Compound & Symmetry & Functional & Remark & Result \\
\hline
Ag2HgSiSe4 & I-42m & r²SCAN with spin–orbit coupling & The undoped crystal's own electrons and holes change the coefficient by 10 μV/K or more up to 10¹⁹ per cm³ at 600 K and up to 10²⁰ at 900 K, and the second set's often at heavier doping and lower temperature too. Those values, of which some even have their sign reversed, hang on the gap, and on giving electrons and holes the same relaxation time. r2SCAN usually makes a gap too narrow. HSE06 gives these bands a gap of 0.94 eV & thermoelectric power of the undoped crystal at 300 K with density-of-states scattering -507 uV/K; thermoelectric power of the undoped crystal at 600 K with density-of-states scattering -231 uV/K; thermoelectric power of the undoped crystal at 900 K with density-of-states scattering -148 uV/K \\
In2AlP3 & I-4m2 & r²SCAN with spin–orbit coupling & - & thermoelectric power of the undoped crystal at 900 K with density-of-states scattering -853 uV/K \\